TaON(100) with a BiGaO$_{3}$(001) overlayer by r2SCAN+rVV10 -> work of separation 1.77 J/m², shortest distance across 1.97 Å, interface dipole -0.330 eV
cubic HfO$_{2}$(110)/CuGaO$_{2}$(01$\bar{1}$2) interface by r2SCAN+rVV10 with HSE06 band edges -> valence offset (film less substrate) -2.06 eV, conduction offset (film less substrate) 0.93 eV
HfSiO$_{4}$ (space group I4$_{1}$/amd), uniaxial strain ∥ [110]: -3%, transverse dimensions constant by DFT-r2SCAN -> mean distance to the nearest neighbour 1.690 Å, shortest distance from O to its first shell of neighbours 1.612 Å, longest distance from O to its first shell of neighbours 1.612 Å
Ta3Nb4 (space group I4/mmm), (110) surface, 11.6 Å film by HSE12s -> theoretical band gap 0.0 eV
AgAlGeSe$_{4}$ (space group I$\bar{4}$), Br-for-Se substitution, 1 out of 20 by DFT-HSE06 -> theoretical widest gap near the Fermi level 0.969 eV, theoretical gap between filled and empty levels 0.969 eV, net spin moment of the cell 1 μB, largest spin moment on one atom 0.236 μB; vs experiment: undoped AgAlGeSe4 (phase not stated): optical gap 2.02 eV (298 K)
CaY2InN (space group P4/mmm) by DFT-r2SCAN -> interband ε2 (0.5 eV) 22, interband ε2 (0.75 eV) 15, interband ε2 (1 eV) 13, interband ε2 (1.25 eV) 12, interband ε2 (1.5 eV) 12, interband ε2 (2 eV) 14
W2RhB2 (space group P4/mbm) by DFT-r2SCAN -> interband ε2 (0.5 eV) 52, interband ε2 (0.75 eV) 56, interband ε2 (1 eV) 43, interband ε2 (1.25 eV) 32, interband ε2 (1.5 eV) 25, interband ε2 (2 eV) 23
NiIn$_{6}$ (space group P4/mmm) by DFT-r2SCAN -> formation energy 0.0 eV per atom
Fe$_{2}$Co$_{3}$Ga (space group P$\bar{3}$m1) by MACE-MPA-0 (machine-learned potential) -> elastic constant C44 87.87 GPa, Poisson's ratio (Hill average) 0.290, longitudinal speed of sound in a polycrystal 6.361 km/s, transverse speed of sound in a polycrystal 3.458 km/s, elastic Debye temperature 504.9 K
CuNi$_{2}$SbO$_{6}$ (space group R3) by r2SCAN+U -> electron mass (in the ab plane) 6.5 m_e, electron mass (along c) 26 m_e
LaAl$_{8}$ (space group I4/mmm) by DFT-r2SCAN -> interband ε2 (3 eV) 14, interband ε2 (5 eV) 3.8
Mg$_{6}$ZnSn (space group P4/mmm) by DFT-r2SCAN -> mean Bader charge (Mg) 1.06 e, mean Bader charge (Zn) -3.02 e, mean Bader charge (Sn) -3.33 e